Computed values

Q: What does PET-OMAD-S (machine-learned potential) give for antifluorite Mg₂Si?
A: The unit-cell volume is 252.7 Å³ and the number of atoms in the cell is 12.

Q: What does LDA give for hexagonal Mo1 N1 (space group P6₃/mmc)?
A: The unit-cell volume (Z = 4) is 77.77 Å³.

Q: What does PBEsol give for tetragonal Mg1 P2 Pd5 Y1 (space group P4/mmm)?
A: The unit-cell volume (9 atoms) is 139.2 Å³.

Q: What does r2SCAN give for rhombohedral Bi1 K1 S1 Te1 (space group R3m)?
A: The unit-cell volume (hexagonal axes) is 383.9 Å³ and the number of formula units Z is 3.